Computed values

compound & symmetry & system & theory & result \\
\hline
Y5AuSn3 & P63/mcm, No. 193 & - & r²SCAN & sizes of spin moments (with spin-orbit coupling, Y) 0.11 μB; net spin moment (with spin-orbit coupling) 1.15 μB per formula unit \\
NaYSn2Br8 & P2/m, No. 10 & Sn-119 Mossbauer data & r2SCAN+rVV10 & isomer shift against CaSnO3 or SnO2 (Sn) 4.20 mm/s; quadrupole splitting (Sn) 0.31 mm/s; field gradient Vzz (Sn) -3.32 ×10²¹ V/m²; field gradient's asymmetry (Sn) 0.91 \\
HfCu3S4 & P-43m, No. 215 & - & GGA-PBEsol & density of states within about 0.4 eV of the Fermi level 0.709 states/eV per atom \\
Hf2V2C3N & Pmmm, No. 47 & - & LDA (VWN) & density of states within about 0.2 eV of the Fermi level 0.395 states/eV per atom \\
La2AgAlTe5 & Cmc21 & - & r2SCAN+rVV10 & mean Bader basin volume (Ag) 20.9 Å³; mean Bader basin volume (La) 23.4 Å³; mean Bader basin volume (Al) 8.3 Å³; mean Bader basin volume (Te) 39.4 Å³ \\
KTlFe2I8 & C2/m, No. 12 & - & r2SCAN+U+rVV10 & band centre from the valence band top (filled shells, Fe 3d) -5.49 eV; electrons per atom (filled shells, I 5p) 5.4; band centre from the valence band top (filled shells, I 5p) -1.39 eV \\
ThOBr & R-3m, No. 166 & - & r2SCAN+rVV10 shifted to the HSE06 gap & computed onset above band gap 0.04 eV; onset of direct absorption at 10 per μm 1.51 eV; efficiency of an ideal solar cell 0.5 μm thick by direct absorption 31.7 % \\
K2Ac2Ti3O10 & I4/mmm, No. 139 & - & r2SCAN shifted to the HSE06 gap & refractive index at long wavelengths 2.08; electronic permittivity 4.31; refractive index at 589 nm 2.13; birefringence at long wavelengths 0.048; birefringence at 589 nm 0.045; Abbe number 27 \\